DFT results

Formula & Symmetry & Functional & Electronic heat capacity coefficient γ [mJ/(mol K²)] \\
\hline
Al$_{3}$CuTi & P3m1, No. 156 & PBEsol+DMFT & 8.190 \\